First-principles data

In₂Mg₃O₆ in R3m
functional: DFT-PBEsol
static εr: 12

InN₂Sc in P4̄m2, 1 + 1 superlattice
functional: DFT-PBEsol
static εr: 12

NbO₄Y in I4₁/amd, +3% shear strain between [100] and [001]
functional: DFT-PBEsol
static εr: 13

H₃LiO₆Se₂ in Pc
functional: DFT (r2SCAN)
static εr: 7
expt.: static permittivity = 29 (298 K, at 10 kHz)

ZnNiAlO4 in C2/c
functional: r2SCAN+U and HSE06
static εr: 9

Mg4TaNbN6 in Cm, at 7.5 GPa
functional: DFT-PBEsol
static εr: 28

BrCl₂K₃ in P3̄m1
functional: DFT-PBEsol
static εr: 5